Calculations on cubic FeCo3 (No. 221) with r2SCAN yield a cell volume (Z = 1) of 44.24 Å³ and a volume per atom of 11.06 Å³.